With r²SCAN, we obtain for Aurivillius-phase SrBi2Ta2O9 (Cmc21) (remark: signs depend on the cell's orientation) a piezoelectric coefficient d15 of -1.0 pC/N, a piezoelectric coefficient d24 of 48.1 pC/N, a piezoelectric coefficient d31 of 5.3 pC/N, a piezoelectric coefficient d32 of 4.1 pC/N and a piezoelectric coefficient d33 of 17.7 pC/N.

With r²SCAN+rVV10 and r²SCAN, we obtain for Ag2CdSiTe3S (Cm, monoclinic) (remark: signs depend on the cell's orientation) a piezoelectric coefficient d11 of 2.4 pC/N, a piezoelectric coefficient d12 of -0.9 pC/N, a piezoelectric coefficient d13 of -0.7 pC/N, a piezoelectric coefficient d15 of -8.6 pC/N, a piezoelectric coefficient d24 of 8.3 pC/N and a piezoelectric coefficient d26 of 4.4 pC/N.